{"formula": "Al6PAs5", "sg": "P-4m2, #115", "xc": "GFN1-xTB (tight binding)", "conventional cell volume (12 atoms) [Å³]": 259.2}
{"formula": "Sr4Te3", "sg": "R-3m, #166", "xc": "r2SCAN+rVV10", "conventional cell volume (hexagonal axes, Z = 3) [Å³]": 862.3}
{"formula": "Pb4Sn4SeTe7", "sg": "R3m, #160", "xc": "MACE-MPA-0 (machine-learned potential)", "conventional cell volume (hexagonal axes) [Å³]": 1605, "number of formula units Z": 3, "volume per atom [Å³]": 33.43}
{"formula": "Cd4AsPCl2", "sg": "P1, #1", "xc": "DFT-PBEsol", "conventional cell volume [Å³]": 446.3, "number of atoms in the cell": 16}
{"formula": "ordered CsSr0.5Ca0.5Cl3", "sg": "Fm-3m, #225", "xc": "DFT-PBEsol", "conventional cell volume (40 atoms) [Å³]": 1318, "volume per atom [Å³]": 32.94}
{"formula": "CuSe", "sg": "Fm-3m", "xc": "DFT-PBE", "conventional cell volume (8 atoms) [Å³]": 136.5}
{"formula": "BaMgSbF", "sg": "P4/nmm, #129", "xc": "DFT (r2SCAN)", "conventional cell volume (8 atoms) [Å³]": 208.7}
{"formula": "CdIn2GeN4", "sg": "Cmc2_1, #36", "xc": "DFT (r2SCAN)", "conventional cell volume [Å³]": 458.9, "number of atoms in the cell": 32, "volume per atom [Å³]": 14.34}